{"formula": "Ag₂GaPdSc₄", "sg": "R-3m, no. 166", "xc": "r2SCAN", "ε″ (interband, 0.5 eV)": 52, "ε″ (interband, 0.75 eV)": 27, "ε″ (interband, 1 eV)": 16, "ε″ (interband, 1.25 eV)": 13, "ε″ (interband, 1.5 eV)": 10, "ε″ (interband, 2 eV)": 10}
{"formula": "Al₂Ga₂GeO₈", "sg": "C2/m, no. 12", "xc": "r2SCAN", "RMS atomic displacement (Ge, a axis, 298 K) [Å]": 0.064, "b-axis RMS displacement of Ge at 298 K [Å]": 0.051, "u_rms,∥c(Ge, 298 K) [Å]": 0.055, "RMS atomic displacement (O, a axis, 298 K) [Å]": 0.069, "b-axis RMS displacement of O at 298 K [Å]": 0.062, "u_rms,∥c(O, 298 K) [Å]": 0.069}
{"formula": "R-3m TlErS₂(0001) with a P-3m1 CaCd₂As₂(0001) overlayer", "xc": "r²SCAN+rVV10 with HSE06 band edges", "remark": "4f levels left out", "valence-band offset (CaCd₂As₂ minus TlErS₂) [eV]": 0.03, "conduction-band offset (CaCd₂As₂ minus TlErS₂) [eV]": -0.88}
{"formula": "ZnGa2Te2S2", "sg": "P1", "xc": "r²SCAN + spin-orbit coupling", "S (undoped, τ ∝ 1/DOS, 900 K) [μV/K]": -865}
{"formula": "ScIn2Hf4N7", "sg": "C2/m", "case": "neutral Hf vacancy (site 1 of 2), 28-atom cell", "xc": "PBEsol", "density of states within about 0.4 eV of the Fermi energy [states/eV per atom]": 0.177}
{"formula": "As₂CdSn", "sg": "P-4m2, no. 115", "case": "+2.4% (001) biaxial strain", "xc": "PBEsol", "remark": "without LO-TO splitting", "highest phonon wavenumber at q = 0 (without LO–TO splitting) [cm-1]": 208}
{"formula": "CdSn2O2IBr", "sg": "Cm", "xc": "r²SCAN+rVV10 shifted to the HSE06 gap", "calculated offset of the absorption onset above the band gap [eV]": 0.18, "direct-transition absorption onset at α = 10 × 10⁴ cm⁻¹ [eV]": 3.30, "α_direct at λ = 589 nm [per μm]": 0.00, "theoretical maximum power conversion efficiency of a 0.5 μm thick solar cell from direct absorption [%]": 9.3}
{"formula": "Ir₃Ti₄W", "sg": "P4/mmm, no. 123", "xc": "r2SCAN", "number of electrons in occupied 3d states per Ti atom": 2.8, "titanium 3d band centre (filled states only, Fermi level at zero) [eV]": -2.78, "number of electrons in occupied 5d states per W atom": 5.2, "tungsten 5d band centre (filled states only, Fermi level at zero) [eV]": -2.03, "number of electrons in occupied 5d states per Ir atom": 8.0, "iridium 5d band centre (filled states only, Fermi level at zero) [eV]": -3.89}
{"formula": "RbHoGeS3", "sg": "P21/m", "xc": "r²SCAN+rVV10", "mh* (∥ b) [mₑ]": 0.41, "hole effective mass along [101] [mₑ]": 1.7}
{"formula": "LaLiS₂", "sg": "I4₁/amd, no. 141", "xc": "PET-OMat-S (machine-learned potential)", "lowest q = 0 optical phonon frequency ν_opt (minus sign if imaginary) [cm-1]": -44.22}
{"formula": "IrRu₅Sc₆", "sg": "Immm, no. 71", "xc": "r2SCAN", "shear elastic modulus [GPa]": 64.0, "modulus of elasticity [GPa]": 169, "Poisson's ratio (μ)": 0.32, "theoretical density [g/cm³]": 8.21, "bulk modulus of elasticity [GPa]": 157, "universal anisotropy index A^U": 0.41}
{"formula": "FeKLu₂O₆", "sg": "R-3, no. 148", "xc": "HSE06", "calculated bandgap [eV]": 2.69}
{"formula": "CrPt₂Se₂", "sg": "P2/c, no. 13", "xc": "r²SCAN+rVV10", "calculated bandgap [eV]": 0.00}
{"formula": "V₄W", "sg": "R-3m, no. 166", "xc": "r2SCAN", "ε″ (interband, 0.5 eV)": 117, "ε″ (interband, 0.75 eV)": 33, "ε″ (interband, 1 eV)": 19, "ε″ (interband, 1.25 eV)": 18, "ε″ (interband, 1.5 eV)": 20, "ε″ (interband, 2 eV)": 23}
{"formula": "As₂Rb₃Tl", "sg": "Ibam, no. 72", "xc": "r²SCAN+rVV10", "mean atoms-in-molecules (AIM) charge on Rb [e]": 0.73, "mean atoms-in-molecules (AIM) charge on Tl [e]": 0.26, "mean atoms-in-molecules (AIM) charge on As [e]": -1.22}
{"formula": "ordered Ba₀.₈Ca₀.₂Se", "sg": "R-3m, no. 166", "case": "calculated at 600 K", "xc": "r²SCAN+rVV10", "phonon frequency below which 50% of the heat is carried [cm-1]": 52, "phonon frequency below which 90% of the heat is carried [cm-1]": 96}
{"formula": "alpha-MnMoO₄", "xc": "r²SCAN+U", "energy above the ground-state hull [meV/atom]": 17, "theoretical density [g/cm³]": 4.14, "expt.": "density 4.05 g/cm³ (α, 297 K, pycnometry)"}
{"formula": "B19 PtV", "case": "uniaxially strained by +1.5% along [001]", "xc": "HSE06", "lowest q = 0 optical phonon frequency ν_opt (minus sign if imaginary) [cm-1]": -36.13}
{"formula": "GaAl3N4", "sg": "C2/m", "xc": "TASK", "electron effective mass [mₑ]": 0.44}
{"formula": "C6H8Cl6Cu2N4", "sg": "P-1", "case": "-1.6% biaxial strain in the (001) plane", "xc": "rVV10", "remark": "not the ground state; doubtful: the gap is so narrow that the bands may be inverted", "electron effective mass [mₑ]": 2.53}
{"formula": "Rh₅V₃", "sg": "Cmmm, no. 65", "xc": "r2SCAN", "average volume per atom [A^3/atom]": 13.5}
{"formula": "ordered Ba₀.₅Ca₀.₅F", "sg": "R-3m, no. 166", "case": "calculated at 300 K", "xc": "r2SCAN", "remark": "metallic, and in good metals electrons carry most of the heat; the lattice part leaves out scattering by electrons, so may be too high", "lattice thermal conductivity κL in the a direction [W/(m K)]": 5.1, "lattice thermal conductivity along the b axis [W/(m K)]": 5.1, "LTC along the c-axis [W/(m K)]": 5.3}
{"formula": "Cu₂DyInO₄", "sg": "P-3m1, no. 164", "xc": "HSE06", "remark": "4f levels left out", "calculated minimum direct energy gap [eV]": 2.75}
{"formula": "Al₂InSc₅", "sg": "I4/mcm, no. 140", "xc": "r2SCAN", "average volume per atom [A^3/atom]": 22.5}
{"formula": "MnPd₄", "sg": "I4/m, no. 87", "case": "(001) surface, 7.8 Å slab", "xc": "HSE06", "remark": "not the ground state; doubtful: it includes the strain energy of another functional's geometry", "surface energy [J m-2]": 1.47}
{"formula": "CuAu-ordered In₀.₅Al₀.₅As", "xc": "HSE06+D3", "calculated bandgap [eV]": 1.74}
{"formula": "Rb4RuO4", "sg": "C2/m", "xc": "HSE06", "calculated bandgap [eV]": 2.06}
{"formula": "CuGe₃La₂Pt₄", "sg": "P-4m2, no. 115", "xc": "r2SCAN", "L*": 74, "a* (CIELAB colour)": 0.00, "CIELAB b*": 1, "chroma (C*ab)": 1}
{"formula": "GdNiGe", "sg": "Pnma", "xc": "r2SCAN", "single-crystal elastic constant C11 [GPa]": 159, "single-crystal elastic constant C12 [GPa]": 56.1, "single-crystal elastic constant C13 [GPa]": 68.8, "single-crystal elastic constant C22 [GPa]": 203, "single-crystal elastic constant C23 [GPa]": 90.2, "single-crystal elastic constant C33 [GPa]": 161}
{"formula": "VNiPt", "sg": "Imm2", "xc": "r2SCAN", "remark": "metallic, and in good metals electrons carry most of the heat", "Pugh's ratio B/G": 2.44, "longitudinal sound velocity vL [km s⁻¹]": 5.47, "transverse sound velocity [km s⁻¹]": 2.82, "mean sound velocity vm [km s⁻¹]": 3.16, "Debye temperature (ΘD) [K]": 401, "minimum lattice contribution to the thermal conductivity [W/(m K)]": 1.1}
{"formula": "FeNi₄Pt₄", "sg": "I4/mmm, no. 139", "case": "(301) surface", "xc": "r2SCAN", "ΔE_ads of undissociated H₂O at the r²SCAN level [eV]": -0.60}
{"formula": "Na(C₂H₅O₂N)(NO₃)", "sg": "Cc, no. 9", "case": "n-type conduction", "xc": "HSE06 + spin-orbit coupling", "maximum S²σ/τ at 300 K [×10¹⁰ W/(m K² s)]": 7.5, "maximum S²σ/τ at 600 K [×10¹⁰ W/(m K² s)]": 10, "maximum S²σ/τ at 900 K [×10¹⁰ W/(m K² s)]": 9.7}